Simulation summary

DFT (r2SCAN) run on Pd2InCu3 (P4/mmm) finished: calculated band gap = 0.0 eV
DFT (r2SCAN) run on HfTa2CoB3 (Cmcm) finished: calculated band gap = 0.0 eV
hybrid DFT (HSE06) run on CaIn2Se4 (I422) finished: calculated band gap = 2.4 eV
r2SCAN+U run on Cd3Mn5O8 (I-43m) finished: calculated band gap = 0.1 eV
DFT (PBEsol) run on InAl3Sb2As2 (R3m), -0.75% biaxial strain parallel to (0001) finished: calculated band gap = 0.0 eV
DFT (r2SCAN) run on Zr3Al2 (P4_2/mnm) finished: calculated band gap = 0.0 eV; vs measured: band gap 0 eV (metallic, no gap)
PBEsol+SOC run on FeB2 (P6/mmm) finished: calculated band gap = 0.0 eV
DFT (LDA) run on Tl2HgSiSe4 (I-42m), +3% biaxial strain in the (100) plane, other dimensions held finished: calculated band gap = 0.9 eV
hybrid DFT (HSE06) run on TaAu (P4/nmm), +1.2% uniaxial strain along [100] finished: calculated band gap = 0.0 eV
HSEsol run on ZrMo2C (Cmmm) finished: calculated band gap = 0.0 eV
DFT (PBE) run on BaFeF4 (Cmc2_1) finished: calculated band gap = 0.5 eV
HLE17 run on MgCd3O4 (P-43m) finished: calculated band gap = 1.7 eV